Computed values

## Pt3Sn(111) on SrO-ended SrTiO3(001) (cubic perovskite structure)
r²SCAN+rVV10 with HSE06 band edges results
Schottky barrier to the conduction band: 1.27 eV

## P4/mmm MnPt(110) on R-3m RbLuSe2(0001)
r²SCAN+rVV10 with HSE06 band edges results
remark: this method failed a lab check: a barrier's change between two metals on one substrate
Schottky barrier to the conduction band: 2.65 eV
Schottky barrier to the valence band: 0.00312 eV

## R-3m Y2C(0001) on P63/mmc BaAgSb(0001)
r²SCAN+rVV10 with HSE06 band edges results
remark: this method failed a lab check: a barrier's change between two metals on one substrate
Schottky barrier to the conduction band: 0.78 eV
Schottky barrier to the valence band: -0.42 eV

## single-layer WSSe (S side down) in contact with Td-MoTe2
r²SCAN+rVV10 with HSE06 band edges results
remark: this method failed a lab check: a barrier's change between two contacts, against spectra
Schottky barrier to the conduction band: 0.717 eV
Schottky barrier to the valence band: 1.213 eV

## germanium(100) (Fd-3m) covered by silver(100) (Fm-3m)
r²SCAN+rVV10 with HSE06 band edges results
remark: this method failed a lab check: a barrier's change between two metals on one substrate
Schottky barrier to the conduction band: 0.635 eV
Schottky barrier to the valence band: 0.0356 eV
experiment: Ag on Ge: Schottky barrier for electrons = 0.54 eV (300 K, typical value, clean interface, zero field)

## strontium cyanamide (01-12) (R-3m) covered by palladium(110) (Fm-3m)
r²SCAN+rVV10 with HSE06 band edges results
remark: this method failed a lab check: a barrier's change between two metals on one substrate
Schottky barrier to the conduction band: 2.35 eV
Schottky barrier to the valence band: 2.06 eV

## P-3m1 Co2AlSi2(0001) on Fm-3m CdO(100)
r²SCAN+rVV10 with HSE06 band edges results
remark: this method failed a lab check: a barrier's change between two metals on one substrate
Schottky barrier to the conduction band: -1.26 eV
Schottky barrier to the valence band: 2.14 eV

## monolayer GeS on TiS2
r²SCAN+rVV10 with HSE06 band edges results
remark: this method failed a lab check: a barrier's change between two contacts, against spectra
Schottky barrier to the conduction band: 2.151 eV
Schottky barrier to the valence band: 0.249 eV

## zinc oxide (10-10) with a Zr2Ni overlayer
r²SCAN with HSE06 band edges results
remark: this method failed its lab check
Schottky barrier to the conduction band: -0.32 eV
Schottky barrier to the valence band: 2.82 eV

## germanium monosulfide (100) (Pnma) covered by silver(100) (Fm-3m), lattice match 2
r²SCAN+rVV10 with HSE06 band edges results
remark: this method failed a lab check: a barrier's change between two metals on one substrate
Schottky barrier to the conduction band: 0.579 eV
Schottky barrier to the valence band: 1.11 eV

## 6H silicon carbide (0001)B covered by tantalum hemicarbide (0001) (P-3m1)
r²SCAN+rVV10 with HSE06 band edges results
remark: this method failed a lab check: a barrier's change between two metals on one substrate
Schottky barrier to the conduction band: 0.68 eV
Schottky barrier to the valence band: 2.24 eV

## 4H-SiC(000-1) with a barium overlayer
r²SCAN with HSE06 band edges results
remark: this method failed its lab check
Schottky barrier to the conduction band: 2.69 eV
Schottky barrier to the valence band: 0.45 eV

## zirconia(110) (Pca21) covered by Nb5Ge3(110) (I4/mcm)
r²SCAN+rVV10 with HSE06 band edges results
remark: this method failed a lab check: a barrier's change between two metals on one substrate
Schottky barrier to the conduction band: 1.08 eV
Schottky barrier to the valence band: 4.42 eV

## P6/mmm ZrB2(0001) on P63/mmc WS2(0001)
r²SCAN+rVV10 with HSE06 band edges results
remark: this method failed a lab check: a barrier's change between two metals on one substrate
Schottky barrier to the conduction band: 0.58 eV
Schottky barrier to the valence band: 0.92 eV

## calcium sulfate (001) (Cmcm) covered by thorium monotelluride (110) (Pm-3m)
r²SCAN+rVV10 with HSE06 band edges results
remark: this method failed a lab check: a barrier's change between two metals on one substrate
Schottky barrier to the conduction band: 2.40 eV
Schottky barrier to the valence band: 5.82 eV

## AlGaN2(010) (Pmc21) [wurtzite (10-10)] covered by beryllium(0001) (P63/mmc)
r²SCAN+rVV10 with HSE06 band edges results
remark: this method failed a lab check: a barrier's change between two metals on one substrate
Schottky barrier to the conduction band: 2.06 eV
Schottky barrier to the valence band: 2.33 eV

## Ba2OTe(001) (P4/nmm) covered by ditantalum silicide (101) (I4/mcm)
r²SCAN+rVV10 with HSE06 band edges results
remark: this method failed a lab check: a barrier's change between two metals on one substrate
Schottky barrier to the conduction band: 0.49 eV
Schottky barrier to the valence band: 1.92 eV

## LaSi on GaAs(001)
r²SCAN with HSE06 band edges results
remark: this method failed a lab check: a barrier's change between two contacts on one III–V crystal; this method failed a lab check: a barrier's change between two nitrides or other such compounds on Si or Ge
Schottky barrier to the conduction band: 0.38 eV
Schottky barrier to the valence band: 0.85 eV

## magnesium oxide (100) (Fm-3m) covered by SrSn2As2(0001) (R-3m)
r²SCAN+rVV10 with HSE06 band edges results
remark: this method failed a lab check: a barrier's change between two metals on one substrate
Schottky barrier to the conduction band: 3.92 eV
Schottky barrier to the valence band: 2.78 eV

## gallium nitride (0001) with an erbium bismuthide overlayer
r²SCAN with HSE06 band edges results
remark: this method failed its lab check; 4f levels left out
Schottky barrier to the conduction band: 0.85 eV
Schottky barrier to the valence band: 2.30 eV

## Sr4P2O(001) (I4/mmm) covered by Pt2Te3(0001) (R-3m)
r²SCAN+rVV10 with HSE06 band edges results
remark: this method failed a lab check: a barrier's change between two metals on one substrate
Schottky barrier to the conduction band: 1.24 eV
Schottky barrier to the valence band: 0.67 eV

## sodium iodide (100) (Fm-3m) covered by iron(100) (Im-3m)
r²SCAN+rVV10 with HSE06 band edges results
remark: this method failed a lab check: a barrier's change between two metals on one substrate
Schottky barrier to the conduction band: 1.27 eV
Schottky barrier to the valence band: 3.20 eV

## As_Si substitutional impurity at the TiSi(101)∥Si(001) interface, 1.69·10¹⁴ at./cm²
HSE06 results
remark: a nearly equal site gives another shift; an idealized interface; the same calculation in r2SCAN failed its lab check
Schottky barrier height for electrons: 0.23 eV
p-type Schottky barrier height: 0.93 eV

## silicon(001) with a vanadium disilicide overlayer, with interfacial Pd
r²SCAN with HSE06 band edges results
remark: this method failed its lab check
Schottky barrier to the conduction band: 0.66 eV
Schottky barrier to the valence band: 0.46 eV

## Fm-3m PtSn2(110) on Pnma NdRhO3(100)
r²SCAN+rVV10 with HSE06 band edges results
remark: this method failed a lab check: a barrier's change between two metals on one substrate; 4f levels left out
Schottky barrier to the conduction band: 1.15 eV
Schottky barrier to the valence band: 1.11 eV

## boron arsenide (110) with a TiCu2Al overlayer
r²SCAN with HSE06 band edges results
remark: this method failed its lab check
Schottky barrier to the conduction band: 1.45 eV
Schottky barrier to the valence band: 0.31 eV

## magnesium orthosilicate (100) (Pnma) covered by lanthanum monoselenide (100) (Fm-3m)
r²SCAN+rVV10 with HSE06 band edges results
remark: this method failed a lab check: a barrier's change between two metals on one substrate
Schottky barrier to the conduction band: 1.91 eV
Schottky barrier to the valence band: 4.87 eV

## Pm-3m MgPd(110) on I-42d SiO2(101)
r²SCAN+rVV10 with HSE06 band edges results
remark: this method failed a lab check: a barrier's change between two metals on one substrate
Schottky barrier to the conduction band: 2.53 eV
Schottky barrier to the valence band: 5.30 eV

## Cu2CdGeTe4(001) (I-42m) covered by aluminum(100) (Fm-3m)
r²SCAN+rVV10 with HSE06 band edges results
remark: this method failed a lab check: a barrier's change between two metals on one substrate
Schottky barrier to the conduction band: 0.09 eV
Schottky barrier to the valence band: 0.43 eV

## Al0.8Be0.2O1.4 on top of gallium nitride
r²SCAN with hybrid band edges results
remark: a learned potential made the glass; this method failed a lab check: barrier for electrons
CBO (insulator minus the semiconductor): 2.81 eV

## InGaP2(100) (P-4m2) [zincblende (110)] covered by TbZn(110) (Pm-3m)
r²SCAN+rVV10 with HSE06 band edges results
remark: this method failed a lab check: a barrier's change between two metals on one substrate; 4f levels left out
Schottky barrier to the conduction band: 0.65 eV
Schottky barrier to the valence band: 1.13 eV

## Cd2SeTe(001) with a Ta2Ni overlayer
r²SCAN with HSE06 band edges results
remark: this method failed its lab check
Schottky barrier to the conduction band: 0.06 eV
Schottky barrier to the valence band: 1.04 eV